First-principles data

## intermetallic CoRu₂ [Fm-3m, #225]
SevenNet-0 (machine-learned potential) results
volume of the conventional unit cell (Z = 4): 166.5 Å³